## NaLiInBr3 [P2_1/m]
r2SCAN+rVV10 shifted to the HSE06 gap results
refractive index at long wavelengths: 1.92
electronic permittivity: 3.69
refractive index at 589 nm: 2.00
birefringence at long wavelengths: 0.046
birefringence at 589 nm: 0.059
Abbe number: 17